Calculated properties

crystal & symmetry & theory & remark & result \\
\hline
Ba2Sr2As2O & I4/mmm & HSE06 with spin–orbit coupling & - & undoped a-axis Seebeck coefficient at 600 K -134 μV K⁻¹; undoped a-axis Seebeck coefficient at 900 K -167 μV K⁻¹; intrinsic c-axis thermopower at 600 K -389 μV K⁻¹; intrinsic c-axis thermopower at 900 K -334 μV K⁻¹ \\
BaTe2 & Pnma & HSE06 with spin–orbit coupling & - & undoped a-axis Seebeck coefficient at 600 K 70 μV K⁻¹; undoped a-axis Seebeck coefficient at 900 K 87 μV K⁻¹; intrinsic b-axis thermopower at 600 K -365 μV K⁻¹; intrinsic b-axis thermopower at 900 K -284 μV K⁻¹; intrinsic c-axis thermopower at 600 K 646 μV K⁻¹; intrinsic c-axis thermopower at 900 K 466 μV K⁻¹ \\
ordered Mg0.8Hg0.2S & R3m & r2SCAN with spin–orbit coupling & - & undoped a-axis Seebeck coefficient at 900 K -492 μV K⁻¹; intrinsic c-axis thermopower at 900 K -944 μV K⁻¹ \\
ordered BaAgAs0.5P0.5 & P-6m2 & HSE06 with spin–orbit coupling & - & undoped a-axis Seebeck coefficient at 600 K 278 μV K⁻¹; undoped a-axis Seebeck coefficient at 900 K 184 μV K⁻¹; intrinsic c-axis thermopower at 600 K 78 μV K⁻¹; intrinsic c-axis thermopower at 900 K 64 μV K⁻¹ \\
BaAg2O4 & I4_1/a & r2SCAN with spin–orbit coupling & The undoped crystal's own electrons and holes change the coefficient by 10 μV/K or more up to 10¹⁹ per cm³ at 900 K, and the second set's often at heavier doping and lower temperature too. Those values hang on the gap, and on giving electrons and holes the same relaxation time. r2SCAN usually makes a gap too narrow; The holes are so heavy that they may hop rather than move in bands, which the calculation assumes & undoped a-axis Seebeck coefficient at 600 K 436 μV K⁻¹; undoped a-axis Seebeck coefficient at 900 K 247 μV K⁻¹; intrinsic c-axis thermopower at 600 K 46 μV K⁻¹; intrinsic c-axis thermopower at 900 K 30 μV K⁻¹ \\
CaBiCuS3 & P2_1/m & r2SCAN with spin–orbit coupling & The undoped crystal's own electrons and holes change the coefficient by 10 μV/K or more up to 10¹⁹ per cm³ at 600 K and up to 10²⁰ at 900 K, and the second set's often at heavier doping and lower temperature too. Those values, of which some even have their sign reversed, hang on the gap, and on giving electrons and holes the same relaxation time. r2SCAN usually makes a gap too narrow. HSE06 gives these bands a gap of 1.22 eV & Seebeck coefficient α (undoped, direction of maximum σ, T = 300 K) -157 μV K⁻¹; Seebeck coefficient α (undoped, direction of maximum σ, T = 600 K) -42 μV K⁻¹; Seebeck coefficient α (undoped, direction of maximum σ, T = 900 K) -4 μV K⁻¹; intrinsic S at T = 300 K along the principal axis with the second-largest σ -1070 μV K⁻¹; intrinsic S at T = 600 K along the principal axis with the second-largest σ -586 μV K⁻¹; intrinsic S at T = 900 K along the principal axis with the second-largest σ -430 μV K⁻¹ \\
CsGa7 & R-3m & r2SCAN with spin–orbit coupling & The undoped crystal's own electrons and holes change the coefficient by 10 μV/K or more up to 10²⁰ per cm³ at 300 K, up to 10²⁰ at 600 K and up to 10²⁰ at 900 K, and the second set's often at heavier doping and lower temperature too. Those values, of which some even have their sign reversed, hang on the overlap, and on giving electrons and holes the same relaxation time. r2SCAN can close a real gap. HSE06 gives these bands no gap & undoped a-axis Seebeck coefficient at 300 K -26 μV K⁻¹; undoped a-axis Seebeck coefficient at 600 K -40 μV K⁻¹; undoped a-axis Seebeck coefficient at 900 K -46 μV K⁻¹; intrinsic c-axis thermopower at 300 K -57 μV K⁻¹; intrinsic c-axis thermopower at 600 K -101 μV K⁻¹; intrinsic c-axis thermopower at 900 K -130 μV K⁻¹ \\
HgTiO3 & R-3c & r2SCAN with spin–orbit coupling & - & undoped a-axis Seebeck coefficient at 900 K -702 μV K⁻¹; intrinsic c-axis thermopower at 900 K -378 μV K⁻¹ \\
ordered Sr0.2Ca0.8Te & I4/mmm & r2SCAN with spin–orbit coupling & - & undoped a-axis Seebeck coefficient at 900 K -245 μV K⁻¹ \\
Ba3AlP3 & Cmce & r2SCAN with spin–orbit coupling & The undoped crystal's own electrons and holes change the coefficient by 10 μV/K or more up to 10¹⁸ per cm³ at 900 K, and the second set's often at heavier doping and lower temperature too. Those values hang on the gap, and on giving electrons and holes the same relaxation time. r2SCAN usually makes a gap too narrow. HSE06 gives these bands a gap of 1.31 eV & Seebeck coefficient at zero doping and T = 600 K -202 μV K⁻¹; Seebeck coefficient at zero doping and T = 900 K -192 μV K⁻¹ \\
Ba3Ge2N2 & P2_1/m & HSE06 with spin–orbit coupling & - & Seebeck coefficient at zero doping and T = 300 K -4 μV K⁻¹; Seebeck coefficient at zero doping and T = 600 K -10 μV K⁻¹; Seebeck coefficient at zero doping and T = 900 K -15 μV K⁻¹ \\
Ag2SnTeSe2 & Cmc2_1 & r2SCAN with spin–orbit coupling & The undoped crystal's own electrons and holes change the coefficient by 10 μV/K or more up to 10¹⁸ per cm³ at 300 K, up to 10¹⁹ at 600 K and up to 10²⁰ at 900 K, and the second set's often at heavier doping and lower temperature too. Those values, of which some even have their sign reversed, hang on the gap, and on giving electrons and holes the same relaxation time. r2SCAN usually makes a gap too narrow. HSE06 gives these bands a gap of 0.63 eV & Seebeck coefficient at zero doping and T = 300 K -261 μV K⁻¹; Seebeck coefficient at zero doping and T = 600 K -145 μV K⁻¹; Seebeck coefficient at zero doping and T = 900 K -109 μV K⁻¹ \\
Cu3VTe3S & R3m & r2SCAN with spin–orbit coupling & The undoped crystal's own electrons and holes change the coefficient by 10 μV/K or more up to 10¹⁸ per cm³ at 600 K and up to 10¹⁹ at 900 K, and the second set's often at heavier doping and lower temperature too. Those values hang on the gap, and on giving electrons and holes the same relaxation time. r2SCAN usually makes a gap too narrow. HSE06 gives these bands a gap of 0.99 eV & Seebeck coefficient at zero doping and T = 300 K 587 μV K⁻¹; Seebeck coefficient at zero doping and T = 600 K 333 μV K⁻¹; Seebeck coefficient at zero doping and T = 900 K 250 μV K⁻¹ \\
Cu2MgSnTe4 & I-4 & r2SCAN with spin–orbit coupling & The undoped crystal's own electrons and holes change the coefficient by 10 μV/K or more up to 10¹⁹ per cm³ at 300 K, up to 10²⁰ at 600 K and up to 10²⁰ at 900 K, and the second set's often at heavier doping and lower temperature too. Those values, of which some even have their sign reversed, hang on the gap, and on giving electrons and holes the same relaxation time. r2SCAN usually makes a gap too narrow. HSE06 gives these bands a gap of 0.54 eV & undoped a-axis Seebeck coefficient at 300 K -91 μV K⁻¹; undoped a-axis Seebeck coefficient at 600 K -75 μV K⁻¹; undoped a-axis Seebeck coefficient at 900 K -64 μV K⁻¹; intrinsic c-axis thermopower at 300 K -65 μV K⁻¹; intrinsic c-axis thermopower at 600 K -23 μV K⁻¹; intrinsic c-axis thermopower at 900 K 23 μV K⁻¹ \\
CdGaON & Pca2_1 & r2SCAN with spin–orbit coupling & The undoped crystal's own electrons and holes change the coefficient by 10 μV/K or more up to 10¹⁸ per cm³ at 900 K, and the second set's often at heavier doping and lower temperature too. Those values hang on the gap, and on giving electrons and holes the same relaxation time. r2SCAN usually makes a gap too narrow. HSE06 gives these bands a gap of 1.64 eV & Seebeck coefficient at zero doping and T = 600 K -566 μV K⁻¹; Seebeck coefficient at zero doping and T = 900 K -378 μV K⁻¹ \\
CaMgGe & P-62m & r2SCAN with spin–orbit coupling & The undoped crystal's own electrons and holes change the coefficient by 10 μV/K or more up to 10¹⁸ per cm³ at 300 K, up to 10¹⁹ at 600 K and up to 10²⁰ at 900 K, and the second set's often at heavier doping and lower temperature too. Those values, of which some even have their sign reversed, hang on the gap, and on giving electrons and holes the same relaxation time. r2SCAN usually makes a gap too narrow. HSE06 gives these bands a gap of 0.24 eV & undoped a-axis Seebeck coefficient at 300 K -111 μV K⁻¹; undoped a-axis Seebeck coefficient at 600 K -48 μV K⁻¹; undoped a-axis Seebeck coefficient at 900 K -58 μV K⁻¹; intrinsic c-axis thermopower at 300 K -8 μV K⁻¹; intrinsic c-axis thermopower at 600 K -59 μV K⁻¹; intrinsic c-axis thermopower at 900 K -86 μV K⁻¹ \\
β-InSe & - & HSE06 with spin–orbit coupling & - & undoped a-axis Seebeck coefficient at 600 K -868 μV K⁻¹; undoped a-axis Seebeck coefficient at 900 K -580 μV K⁻¹ \\
Pt2NiGe & Fmmm & r2SCAN with spin–orbit coupling & The undoped crystal's own electrons and holes change the coefficient by 10 μV/K or more up to 10²¹ per cm³ at 300 K, up to 10²¹ at 600 K and up to 10²¹ at 900 K, and the second set's often at heavier doping and lower temperature too. Those values, of which some even have their sign reversed, hang on the overlap, and on giving electrons and holes the same relaxation time. HSE06 gives these bands no gap & intrinsic c-axis thermopower at 300 K 36 μV K⁻¹; intrinsic c-axis thermopower at 600 K 44 μV K⁻¹; intrinsic c-axis thermopower at 900 K 19 μV K⁻¹ \\
ReTe2 & P-1 & HSE06 with spin–orbit coupling & - & Seebeck coefficient at zero doping and T = 600 K 261 μV K⁻¹; Seebeck coefficient at zero doping and T = 900 K 210 μV K⁻¹ \\
Ag3InGa2Se6 & I-4 & r2SCAN with spin–orbit coupling & The undoped crystal's own electrons and holes change the coefficient by 10 μV/K or more up to 10¹⁹ per cm³ at 900 K, and the second set's often at heavier doping and lower temperature too. Those values, of which some even have their sign reversed, hang on the gap, and on giving electrons and holes the same relaxation time. r2SCAN usually makes a gap too narrow. HSE06 gives these bands a gap of 1.21 eV & Seebeck coefficient at zero doping and T = 600 K -460 μV K⁻¹; Seebeck coefficient at zero doping and T = 900 K -327 μV K⁻¹ \\
Y4TiO4Se4 & C2/m & HSE06 with spin–orbit coupling & - & Seebeck coefficient α (undoped, direction of maximum σ, T = 600 K) -243 μV K⁻¹; Seebeck coefficient α (undoped, direction of maximum σ, T = 900 K) -310 μV K⁻¹; intrinsic S at T = 600 K along the principal axis with the second-largest σ 656 μV K⁻¹; intrinsic S at T = 900 K along the principal axis with the second-largest σ 595 μV K⁻¹; intrinsic Seebeck coefficient along the least conductive principal axis at 600 K 977 μV K⁻¹; intrinsic Seebeck coefficient along the least conductive principal axis at 900 K 664 μV K⁻¹ \\
Mg2ZnN2 & C2/m & r2SCAN with spin–orbit coupling & The undoped crystal's own electrons and holes change the coefficient by 10 μV/K or more up to 10¹⁹ per cm³ at 900 K, and the second set's often at heavier doping and lower temperature too. Those values hang on the gap, and on giving electrons and holes the same relaxation time. r2SCAN usually makes a gap too narrow. HSE06 gives these bands a gap of 1.71 eV & Seebeck coefficient α (undoped, direction of maximum σ, T = 600 K) -654 μV K⁻¹; Seebeck coefficient α (undoped, direction of maximum σ, T = 900 K) -442 μV K⁻¹; intrinsic S at T = 600 K along the principal axis with the second-largest σ -652 μV K⁻¹; intrinsic S at T = 900 K along the principal axis with the second-largest σ -436 μV K⁻¹; intrinsic Seebeck coefficient along the least conductive principal axis at 600 K -778 μV K⁻¹; intrinsic Seebeck coefficient along the least conductive principal axis at 900 K -526 μV K⁻¹ \\
Ca2Bi2Se5 & P-3m1 & r2SCAN with spin–orbit coupling & The undoped crystal's own electrons and holes change the coefficient by 10 μV/K or more up to 10¹⁸ per cm³ at 600 K and up to 10¹⁹ at 900 K, and the second set's often at heavier doping and lower temperature too. Those values, of which some even have their sign reversed, hang on the gap, and on giving electrons and holes the same relaxation time. r2SCAN usually makes a gap too narrow. HSE06 gives these bands a gap of 0.72 eV & Seebeck coefficient at zero doping and T = 300 K -279 μV K⁻¹; Seebeck coefficient at zero doping and T = 600 K -150 μV K⁻¹; Seebeck coefficient at zero doping and T = 900 K -125 μV K⁻¹ \\
Ag2CuAsO4 & P1 & r2SCAN with spin–orbit coupling & The undoped crystal's own electrons and holes change the coefficient by 10 μV/K or more up to 10¹⁸ per cm³ at 300 K, up to 10²⁰ at 600 K and up to 10²¹ at 900 K, and the second set's often at heavier doping and lower temperature too. Those values, of which some even have their sign reversed, hang on the gap, and on giving electrons and holes the same relaxation time. r2SCAN usually makes a gap too narrow. HSE06 gives these bands a gap of 1.07 eV & Seebeck coefficient α (undoped, direction of maximum σ, T = 300 K) -391 μV K⁻¹; Seebeck coefficient α (undoped, direction of maximum σ, T = 600 K) -238 μV K⁻¹; Seebeck coefficient α (undoped, direction of maximum σ, T = 900 K) -194 μV K⁻¹; intrinsic S at T = 300 K along the principal axis with the second-largest σ -188 μV K⁻¹; intrinsic S at T = 600 K along the principal axis with the second-largest σ -137 μV K⁻¹; intrinsic S at T = 900 K along the principal axis with the second-largest σ -131 μV K⁻¹ \\